Calculated properties

Bi3SbSeTe5 (Pm), isolated sheet, thickness 1 layer | PBE+D3(BJ) | cleavage energy Ecl: 0.44 J m⁻²
InAgRbCsCl6 (F-43m) | HSE06@PBE | computed band gap Eg: 2.33 eV
Rb2LuAuBr6 (I4/mmm) | r2SCAN+rVV10 | crystal density: 4.97 g/cm³ | energy above the convex hull of competing phases: 111 meV/atom | cohesive energy (E_coh): 3.45 eV/atom
PbSn3Se4 (Pm-3m) | B3LYP | computed band gap Eg: 0.00 eV
OsK2I6 (P2_1/c) | DFT-r2SCAN | atomic volume: 39.6 Å³/atom
boron disulfide (Cm) | DFT-HSE06 | computed band gap Eg: 3.29 eV
CuBaSi2P3 (P2_1/m) | r2SCAN+rVV10 | crystal density: 3.88 g/cm³ | energy above the convex hull of competing phases: 15 meV/atom | cohesive energy (E_coh): 4.39 eV/atom
Zr3Si2 (P4/mbm), (100) surface plane, 3.6-Å-thick slab | DFT-r2SCAN | computed band gap Eg: 0.00 eV